First-principles data

compound  symmetry  functional  remark  result
Hf1 Na2 Pb1 Se4  No. 10  LDA  -  volume of the unit cell 193.6 Å³; number of atoms in the cell 8; volume per atom 24.20 Å³
Au1 C4 Cs1 N4 Rb2  No. 9  HISS+SOC  doubtful: the cell isn't fully relaxed  unit cell volume 1138 Å³; number of formula units Z 4
zinc-blende CdTe  F-43m  CHGNet 0.3.0+D3(BJ) (machine-learned potential)  -  unit cell volume 277.3 Å³; number of formula units Z 4
Bi1 Ga1 In1 P1  No. 156  PET-OMAD-S (machine-learned potential)  -  cell volume 112.9 Å³; number of formula units Z 1; volume per atom 28.23 Å³
Y3Ru2Ga9  Immm  r2SCAN  -  volume of the unit cell (28 atoms) 493.1 Å³
In1 Pd5 Te2  No. 139  r2SCAN  -  unit cell volume (16 atoms) 319.4 Å³; volume per atom 19.96 Å³
Al1 Cu2 Ga1 S4  No. 121  LDA  -  cell volume 284.6 Å³; number of atoms in the cell 16; volume per atom 17.79 Å³
Ti2TaNbCo2Al10  I4/mmm  GAM  -  cell volume V 475.6 Å³; number of atoms in the cell 32
Ba2 Cu1 Se3  No. 38  r2SCAN  -  conventional cell volume 706.3 Å³; number of formula units Z 4
C5 Hf1 Si4  No. 160  PBE  -  cell volume V (hexagonal axes, Z = 3) 339.4 Å³
molybdenum monophosphide  No. 194  PET-MAD-S 1.6 (machine-learned potential)  -  unit cell volume (Z = 4) 115.4 Å³
Al4 Au1 Cu1  No. 67  EAM (force field)  -  conventional cell volume 415.6 Å³; number of formula units Z 4
Hf2 Si1 Zn1  No. 11  PBEsol  -  volume of the conventional unit cell 138.6 Å³; number of atoms in the cell 8
Ge1 O8 Si2 W1  No. 143  PBE  -  unit cell volume (Z = 1) 222.5 Å³
zinc-blende gallium(III) phosphide  -  revPBE  -  cell volume V (Z = 4) 173.5 Å³; volume per atom 21.68 Å³
Pb3 S2 Se4 Sn3  No. 164  PBE0  -  volume of the conventional unit cell 326.1 Å³; number of atoms in the cell 12
Be1 Ge1 N2  No. 122  r2SCAN  -  conventional cell volume (16 atoms) 147.0 Å³
Al8 Nb3 Ti1  No. 99  r2SCAN  -  cell volume V 959.4 Å³; number of atoms in the cell 60
SrY2Te4  R-3m  PBE  -  cell volume (hexagonal axes) 782.9 Å³; number of formula units Z 3
C1 Ge3 Hf1 Nb1 Si2  No. 8  PBEsol  -  unit cell volume (Z = 2) 264.6 Å³; volume per atom 16.53 Å³
Au1 Ba5 P1  No. 11  r2SCAN+rVV10  -  unit cell volume 684.6 Å³; number of atoms in the cell 14; volume per atom 48.90 Å³
ilmenite-type ZnTiO3  R-3  PET-MAD-S 1.6 (machine-learned potential)  -  volume of the unit cell (hexagonal axes) 308.7 Å³; number of atoms in the cell 30
cubic vacancy-ordered double perovskite rubidium hexaiodostannate(IV)  -  r2SCAN  -  volume of the conventional unit cell (36 atoms) 1604 Å³
La1 Lu2 Nb1 O7  No. 63  HSE06  -  conventional cell volume 585.7 Å³; number of atoms in the cell 44